Calculated properties

| Compound | Symmetry | Case | Theory | Work function [eV] |
|---|---|---|---|---|
| (0001) rhombohedral Hf5Al2C3 surface | #166 | Al-terminated, with Hf and C beneath | DFT (r2SCAN) | 4.21 |
| LaAu2Zn2 | I4/mmm | (100) surface, 6.1 Å film | DFT (PBEsol) | 3.67 |
| (10-10) trigonal BaRhRuO6 surface | #149 | terminated by a half-occupied layer of BaO2, with Rh beneath | DFT (r2SCAN) | 4.67 |
| (10-10) hexagonal Tb2Fe3Al surface | #194 | - | DFT (r2SCAN) | 3.04 |
| (010) orthorhombic In2AlSb3 surface | #36 | film thickness 9.1 Å | HISS | 4.47 |
| (131) monoclinic Hf3Ti2N6 surface | #12 | - | DFT (r2SCAN) | 2.95 |
| AuSn2 | Pbca | (010) surface, ending in Sn over Au | DFT (r2SCAN) | 4.29 |
| (10-10) hexagonal ScNi3H surface | #194 | spin-restricted | DFT (r2SCAN) | 4.69 |
| (201) tetragonal U2Co2Al surface | #127 | Co-terminated, with U beneath | DFT (r2SCAN) | 3.11 |
| (211) cubic PdAl2 surface | #225 | - | DFT (r2SCAN) | 4.19 |
| (100) tetragonal HfNi2Si2 surface | #129 | film thickness 3.7 Å | HISS | 4.53 |
| (100) C15 CaPd2 surface | #227 | Ca-terminated, with 2 Pd beneath | DFT (r2SCAN) | 2.80 |
| (211) tetragonal Zr4MoGe3 surface | #140 | - | DFT (r2SCAN) | 3.26 |
| Sc8N5 | R-3m | (10-17) surface | DFT (r2SCAN) | 3.08 |
| (112) tetragonal Fe6RhSi surface | #123 | - | DFT (r2SCAN) | 4.73 |
| (001) orthorhombic Ca2In surface | #62 | Ca-terminated, with In beneath | DFT (r2SCAN) | 2.66 |
| (11-23) rhombohedral Nb3O surface | #167 | - | DFT (r2SCAN) | 4.13 |
| LuCr4Al8 | I4/mmm | (101) surface, ending in LuCr2Al2 over Al | DFT (r2SCAN) | 3.98 |
| (111) CsCl-type ScPt surface | - | - | r2SCAN+rVV10 | 3.62 |
| (10-17) rhombohedral PdAu6 surface | #166 | - | DFT (PBEsol) | 5.28 |
| (010) orthorhombic RhCoCuAl3 surface | #38 | film thickness 4.1 Å | MS-B86bl | 4.66 |
| Tb2PbN | P63/mmc | (10-12) surface | DFT (r2SCAN) | 3.07 |
| (110) cubic Co3SnB surface | #221 | CoSnB-terminated, with 2 Co beneath | DFT (r2SCAN) | 4.78 |
| (100) Heusler Fe2TiSn surface | - | terminated by 2 Fe, with TiSn beneath | DFT (r2SCAN) | 3.98 |